Simulation summary

| Compound | Space group | Case | Theory | Remark | E_bind (single Cu interstitial) [eV] |
|---|---|---|---|---|---|
| Mg4Te3S | Pmm2 | interstitial Cu | r2SCAN+rVV10 | may include the filling of a band | -2.56 |